{"compound": "La₃Y₅Ge₃Se₅", "space_group": "Cm", "method": "BEEF-vdW", "remark": "doubtful: it includes the strain energy of another functional's geometry", "mixing energy relative to La₈Ge₃Se₅ and Y₈Ge₃Se₅ in the R3̄m structure [meV/atom]": 36.66}